DFT results

BiInSe3 [R3m] / HSE06+D3 / cell volume V (hexagonal axes): 383.9 Å³ / number of atoms in the cell: 15 / volume per atom: 25.59 Å³
6R-calcium disilicide / SevenNet-0 (machine-learned potential) / cell volume (hexagonal axes, Z = 6): 397.7 Å³
(C8H6O4)(C4H4N2) [P-1] / r2SCAN+rVV10 / cell volume (28 atoms): 254.2 Å³
HoCrO4 (holmium chromate) [I41/amd] / r2SCAN+U / unit cell volume (Z = 4): 310.8 Å³